First-principles data

CrTeS in F4̄3m / r2SCAN / EFG tensor eigenvalue Vzz for S: -3.75 ×10²¹ V/m² / η of the EFG at S: 0.76 / magnitude of the S quadrupole coupling constant: 6.29 MHz / highest-frequency S NQR line: 3.43 MHz
SrNi2Ir3 in P6/mmm / r2SCAN / EFG tensor eigenvalue Vzz for Sr: 2.03 ×10²¹ V/m² / η of the EFG at Sr: 0.00 / magnitude of the Sr quadrupole coupling constant: 14.9 MHz / highest-frequency Sr NQR line: 2.49 MHz / EFG tensor eigenvalue Vzz for Ni: -0.94 ×10²¹ V/m² / η of the EFG at Ni: 0.00